PrLaLi<sub>2</sub>O<sub>2</sub>Te<sub>2</sub> (P4mm, #99) by DFT-r2SCAN → m<sub>h</sub>* (ab plane) 0.44 m0, hole effective mass along [001] 1.7 m0
GdCuO3 (Pnma) by r2SCAN shifted to the HSE06 gap → n (E ∥ a, λ = 589 nm) 3.36, index of refraction for b-polarized light (589 nm) 3.62, index of refraction along c at a wavelength of 589 nm 3.51
Rb3LiPu2Se6 (C2/m) by r2SCAN+rVV10 → effective hole mass parallel to b 5.3 m0, hole effective mass at 2° from the a axis 6.3 m0, hole eff. mass (2° from ab-plane normal) 33 m0
BaGa2Ge2O8 (P21/c), Ba vacancy by DD-RSH-CAM → (2-/-) defect level above the top of the valence band 3.53 eV, (2-/-) defect level below the bottom of the conduction band 4.28 eV
tetragonal Ca<sub>2</sub>ZnN<sub>2</sub>(001) deposited on cubic InP(100), lattice match 2 by r2SCAN+rVV10 → smallest cross-interface atomic separation 1.71 Å
LiYCl4 (I41/a) by DFT-HSE06 → computed band gap 5.94 eV
ScRuLa<sub>2</sub>Se<sub>6</sub> (Fm-3m, #225), at 1 GPa by DFT-PBEsol (remark: doubtful) → magnetic moment 0.05 μB per atom
hexagonal AlCe<sub>3</sub> by revPBE → μ<sub>spin</sub>(Ce) 0.55 Bohr magnetons